When NaS (Pm-3m) is calculated with DFT-LDA, the unit-cell volume is 35.62 Å³ and the number of atoms in the cell is 2.

We ran RPBE on L10 FePt (P4/mmm) and found that its unit-cell volume is 28.78 Å³ and its number of formula units Z is 1.

We ran r2SCAN meta-GGA on SrMoSiO6 (P-1) and found that its unit-cell volume is 1091 Å³ and its number of atoms in the cell is 72.

We ran GGA-PBE on CeLuIr$_{4}$Si$_{4}$ (P4/mmm) and found that its unit-cell volume is 166.6 Å³ and its number of formula units Z is 1.

When CuInAl$_{3}$GaO$_{8}$ (R3m) is calculated with r2SCAN meta-GGA, the unit-cell volume (hexagonal axes, Z = 3) is 425.4 Å³.

When BaInHO2 (P4/mmm) is calculated with r2SCAN meta-GGA, the unit-cell volume is 72.40 Å³ and the number of formula units Z is 1.

When HfZnGa$_{2}$ (I4/mmm) is calculated with GGA-PBEsol, the unit-cell volume (16 atoms) is 259.4 Å³.

When SrNiCuSi (P6$_{3}$mc) is calculated with r2SCAN meta-GGA, the unit-cell volume is 151.3 Å³ and the number of atoms in the cell is 8.